We ran DFT (PBEsol) on Ag2TlPS4 [I-42m] and found that its volume of the unit cell (Z = 2) is 348.5 Å³ and its volume per atom is 21.78 Å³.
We ran DFT (r2SCAN) on AlLuCaO4 [I4mm] and found that its volume of the unit cell (Z = 2) is 152.9 Å³ and its volume per atom is 10.92 Å³.
We ran SevenNet-0 (machine-learned potential) on eitelite MgNa2C2O6 and found that its volume of the unit cell (hexagonal axes, Z = 3) is 359.6 Å³.
When Rb2SeCl4IBr [I4mm] is calculated with rSCAN, the volume of the unit cell (Z = 2) is 571.8 Å³.
We ran WC on ZnAgKSeS [P-1] and found that its volume of the unit cell (Z = 2) is 246.4 Å³.
We ran r2SCAN+rVV10 on GdTlS2 [R-3m] and found that its volume of the unit cell (hexagonal axes) is 315.4 Å³ and its number of formula units Z is 3.
We ran r2SCAN+rVV10 on Sc2Nb2SnGe [Imma] and found that its volume of the unit cell (24 atoms) is 483.6 Å³.
When NiAs-type molybdenum mononitride is calculated with DFT (PBEsol), the volume of the unit cell (Z = 2) is 39.50 Å³.
When AgNi2Ga [P4/mmm] is calculated with HSEsol, the volume of the unit cell (4 atoms) is 49.87 Å³.
When Ni2NaP2O8 [P21/c] is calculated with PBE+U, the volume of the unit cell (Z = 2) is 300.6 Å³.
When chromium orthovanadate [Cc] is calculated with DFT (r2SCAN), the volume of the unit cell is 238.3 Å³, the number of formula units Z is 4 and the volume per atom is 9.930 Å³.
When Mo9TiTa2 [Immm] is calculated with EAM (force field), the volume of the unit cell (Z = 2) is 385.7 Å³.